At the SevenNet-l3i5 (machine-learned potential) level, monoclinic SrPb<sub>3</sub>Zr<sub>4</sub>Se<sub>12</sub> (space group Pm) shows a unit cell volume of 549.2 Å³ and a number of atoms in the cell of 20. At the r2SCAN meta-GGA level, monoclinic SrCa<sub>3</sub>Rh (space group Pm) shows a unit cell volume (Z = 2) of 351.4 Å³. At the PBE+U level, orthorhombic BaYFe<sub>3</sub>O<sub>7</sub> (space group Cmm2) shows a unit cell volume (Z = 4) of 733.0 Å³ and a volume per atom of 15.27 Å³. According to r2SCAN meta-GGA, tetragonal PON (space group P4<sub>1</sub>) has a unit cell volume (12 atoms) of 146.6 Å³ and a volume per atom of 12.22 Å³. According to PET-OMAD-S (machine-learned potential), monoclinic ScBiSe<sub>3</sub> (space group P2<sub>1</sub>/m) has a unit cell volume of 267.4 Å³ and a number of atoms in the cell of 10. At the r2SCAN meta-GGA level, rhombohedral Sc<sub>4</sub>Co<sub>2</sub>Cu (space group R-3m) shows a unit cell volume (hexagonal axes, Z = 3) of 362.2 Å³. According to PBE+D3(BJ), trigonal In<sub>4</sub>TeSe<sub>2</sub>S (space group P3m1) has a unit cell volume of 240.7 Å³ and a number of formula units Z of 1. According to r²SCAN+SOC, monoclinic CaZrGeO<sub>5</sub> (space group C2/c) has a unit cell volume (Z = 4) of 428.8 Å³. According to r2SCAN meta-GGA, KLiNb2O6 (space group R3m) has a unit cell volume (hexagonal axes) of 466.6 Å³ and a number of atoms in the cell of 30. According to HSE06 hybrid DFT, tetragonal Hf<sub>3</sub>Fe<sub>2</sub>Ni (space group P4/mmm) has a unit cell volume of 93.46 Å³ and a number of formula units Z of 1. According to MACE-MPA-0 (machine-learned potential), cubic PbSrHf<sub>2</sub>O<sub>6</sub> (space group Fm-3m) has a unit cell volume of 572.0 Å³ and a number of formula units Z of 4. At the PET-MAD-S 1.6 (machine-learned potential) level, V3Ru (space group Cmcm) shows a unit cell volume (16 atoms) of 211.8 Å³ and a volume per atom of 13.24 Å³.